Compound, Symmetry, Functional, Result
Ru2RhAg, Pmmm, optB88-vdW, cell volume V 59.80 Å³; number of formula units Z 1
ZrNbCGe, P-6m2, TM, cell volume (Z = 2) 121.0 Å³
rock-salt ScS, Fm-3m, r²SCAN+rVV10, unit cell volume (Z = 4) 140.1 Å³; volume per atom 17.51 Å³
NiNbSi, F-43m, PBEsol, cell volume V (Z = 4) 176.8 Å³; volume per atom 14.73 Å³
WTaN2, P-3m1, PBE, unit cell volume 42.11 Å³; number of formula units Z 1
Ca2SrBaN8, P2, r2SCAN, unit cell volume 177.9 Å³; number of formula units Z 1
ZnHg2MgTe4, P-4m2, r2SCAN, volume of the conventional unit cell 265.7 Å³; number of formula units Z 1
YNa2O2, P-3m1, r²SCAN+rVV10, cell volume V (5 atoms) 88.10 Å³
Ru5Mg, P-6m2, r2SCAN, volume of the conventional unit cell 84.12 Å³; number of formula units Z 1
WSeO6, P312, PBEsol, volume of the unit cell (8 atoms) 81.68 Å³
GaZnTiZr, F222, PBEsol, unit cell volume (16 atoms) 263.6 Å³; volume per atom 16.48 Å³
TiO2-II, Pbcn, r²SCAN+rVV10, conventional cell volume (12 atoms) 121.8 Å³; volume per atom 10.15 Å³
PbSi4C2Ge3, Imm2, rMS-RPBEl, unit cell volume (20 atoms) 362.8 Å³
Cd2Ru, P4/mmm, HSE06, unit cell volume (Z = 1) 64.04 Å³; volume per atom 21.35 Å³
L11 PdPt, -, PBEsol, "unit-cell volume (hexagonal axes, Z = 3) 88.38 Å³"
NiCs2As2, Cmcm, r²SCAN+rVV10, unit cell volume (20 atoms) 623.4 Å³
ScRu2Sb, Fm-3m, r2SCAN, conventional cell volume 255.5 Å³; number of formula units Z 4
Magnéli phase V5O9, P-1, r2SCAN, volume of the unit cell (Z = 2) 279.2 Å³
V3CsO8, P21/m, r2SCAN, unit cell volume (Z = 2) 353.5 Å³
Ta2Rh2InSb, I-42d, r2SCAN, cell volume 466.1 Å³; number of atoms in the cell 24
AlCuAgTi, F-43m, PBEsol, volume of the unit cell 235.6 Å³; number of formula units Z 4
IrSr2H5, P4/nmm, PBE, cell volume V 225.4 Å³; number of atoms in the cell 16
Sb2PoTe2, P-3m1, rev-vdW-DF2, unit cell volume (Z = 1) 171.6 Å³; volume per atom 34.31 Å³
Pd2HfMgSb2, I-42d, r2SCAN, unit cell volume 505.4 Å³; number of atoms in the cell 24